We ran DFT (PBEsol) on ScAsO$_4$ in Cmcm, no. 63 and found that its electron effective mass is 0.73 m_e.

We ran r²SCAN+rVV10 on AgTeS2O8 in C2/m and found that its electron effective mass is 9.20 m_e.

We ran r2SCAN meta-GGA on Na$_2$LiInF$_6$ (sodium lithium indium fluoride) in P2$_1$/c, no. 14 and found that its electron effective mass is 0.68 m_e.

When YAuO2 in P63/mmc is calculated with r2SCAN meta-GGA, the electron effective mass is 0.49 m_e.

When CdPb$_4$Se$_5$ (cadmium lead selenide) in I4/mmm, no. 139 (ε$_{biax}$ = +2% in the (110) plane) is calculated with r2SCAN meta-GGA, the electron effective mass is 0.24 m_e.

We ran r2SCAN meta-GGA on ZnCO$_3$ in Pnma, no. 62 and found that its electron effective mass is 1.50 m_e.

When ScKC2O6 in R-3 (lattice parameters set to KTlC2O6 values) is calculated with DFT (PBEsol), the electron effective mass is 1.35 m_e.

When C$_{14}$H$_{12}$N$_4$O$_4$ in P-1, no. 2 is calculated with r²SCAN+rVV10, the electron effective mass is 3.80 m_e.

We ran r²SCAN+rVV10 on C$_{13}$H$_{18}$N$_4$S in P-1, no. 2 and found that its electron effective mass is 22.00 m_e.

When C22H32N2NiO10 in P1 is calculated with r²SCAN+rVV10, the electron effective mass is 35.00 m_e.

When β-PbO in Pbcm is calculated with DFT-LDA, the electron effective mass is 0.37 m_e.

We ran r2SCAN meta-GGA on LiNb$_3$O$_8$ (lithium niobium oxide) in Cm, no. 8 and found that its electron effective mass is 5.50 m_e.